Computed values

AlScSr₂S₅ in Cmc2₁, No. 36
functional: r²SCAN
cell volume: 824.0 Å³
number of atoms in the cell: 36

LaPO₄ (lanthanum phosphate) in Cmcm, No. 63
functional: r²SCAN
unit cell volume (Z = 4): 336.0 Å³

PtSnS₄ in Imma, No. 74
functional: SG4
unit cell volume (Z = 4): 522.9 Å³
volume per atom: 21.79 Å³

Hf₄C₂N in F222, No. 22
functional: PET-OMat-S (machine-learned potential)
cell volume (28 atoms): 390.2 Å³